Task: estimate the r2SCANh result for triclinic BaCa₃La₂Sb₂O₁₂ [P1, triclinic] (remark: without LO-TO splitting).
Answer: top optical phonon 702 cm-1

Q: What does r2SCAN+rVV10 give for tetragonal Cs₂BaU₂Se₇ [I4/mmm, tetragonal]?
A: The electron density of states mass is 9.3 m_e, the effective density of conduction states at 300 K is 7.1e+20 per cm³, the distance to the next conduction band of its spin is 0.00 eV, the hole mass is 1.2 m_e, the hole density of states mass is 2.5 m_e and the effective density of valence states at 300 K is 1e+20 per cm³.

Q: What does r2SCAN give for monoclinic Ba₅Si₂N₆ [C2/m, monoclinic]?
A: The r2SCAN gap without the coupling is 1.29 eV.

Q: What does HSE06+SOC give for holes in rhombohedral Ag₃TiF₇ [R3m, rhombohedral] (remark: The holes are so heavy that they may hop rather than move in bands, which the calculation assumes)?
A: The highest power factor over relaxation time (300 K) is 14 ×10¹⁰ W/(m K² s), the highest power factor over relaxation time (600 K) is 14 ×10¹⁰ W/(m K² s) and the highest power factor over relaxation time (900 K) is 12 ×10¹⁰ W/(m K² s).

Task: estimate the r2SCAN result for the (001) facet of orthorhombic YbPdGa [Pnma, orthorhombic] (terminated by Ga over Pd).
Answer: surface energy 1.33 J/m2

Task: estimate the r2SCAN+rVV10 result for monoclinic Tl₂BaSn₂Se₄ [C2/m, monoclinic].
Answer: calculated least direct gap 0.93 eV and calculated band gap with spin-orbit coupling 0.38 eV

Task: estimate the r2SCAN result for the (101) facet of orthorhombic Mn₃Al₂B₂ [Cmmm, orthorhombic].
Answer: surface energy 1.85 J/m2

Task: estimate the r2SCAN result for rhombohedral BaZn₃V₂O₈(OH)₂ [R3̄m, rhombohedral].
Answer: distance to the next valence band 0.00 eV

Task: estimate the r2SCAN result for the (110) facet of cubic PtSnTe [P2₁3, cubic] (terminated by half a layer of Sn over Pt₂SnTe, from the bulk band edges).
Answer: surface ionization energy 4.64 eV

Task: estimate the HSE06 result for Te on Zn's site in CdZn2Te3 [Cc] (site 4a at 0.0 0.42 0.0).
Answer: transition level above valence band (+2/+1) 0.20 eV, transition level below conduction band (+2/+1) 1.82 eV, transition level above valence band (+1/0) 0.53 eV, transition level below conduction band (+1/0) 1.48 eV, transition level above valence band (0/-1) 1.47 eV and transition level below conduction band (0/-1) 0.54 eV

Task: estimate the r2SCAN+rVV10 result for rhombohedral Sr₁₂P₆O [R3̄, rhombohedral].
Answer: energy above hull 121 meV/atom, cohesive energy 3.73 eV/atom and density 3.44 g/cm³

Task: estimate the r2SCAN+SOC result for Nb4Co2N [Fd-3m].
Answer: spin magnetisation 0.36 T